{"formula": "HfSi2 (hafnium disilicide)", "sg": "No. 181", "xc": "the RPA on formation and cohesion (on r²SCAN's orbitals)", "compound formation energy from RPA total energies [eV atom⁻¹]": -0.40, "E_coh (RPA) [eV atom⁻¹]": 5.49}
{"formula": "antiperovskite Co3InN", "xc": "the RPA on formation and cohesion (on r²SCAN's orbitals)", "remark": "from ferromagnetic hcp Co and fcc In", "compound formation energy from RPA total energies [eV atom⁻¹]": -0.01}
{"formula": "gamma-copper(I) chloride", "xc": "the RPA on formation and cohesion (on r²SCAN's orbitals)", "compound formation energy from RPA total energies [eV atom⁻¹]": -0.63, "E_coh (RPA) [eV atom⁻¹]": 2.84, "experiment": "formation enthalpy -137.2 kJ/mol, cohesive energy 596 kJ/mol (heats of formation)"}
{"formula": "Mg2Au3Ga", "sg": "No. 164", "xc": "the RPA on formation and cohesion (on r²SCAN's orbitals)", "compound formation energy from RPA total energies [eV atom⁻¹]": -0.43, "E_coh (RPA) [eV atom⁻¹]": 2.99}
{"formula": "Pd5TlGe", "sg": "No. 123", "xc": "the RPA on formation and cohesion (on r²SCAN's orbitals)", "compound formation energy from RPA total energies [eV atom⁻¹]": -0.39, "E_coh (RPA) [eV atom⁻¹]": 3.81}